Simulation summary

At the r²SCAN level, BeCdO2 (Pna21) (evaluated at temperature T = 300 K) shows a median mean free path (MFP) of heat-conducting phonons of 77 nm, a median group velocity of heat-carrying phonons of 2.5 km/s and a median phonon lifetime (heat-carrying modes) of 23 ps.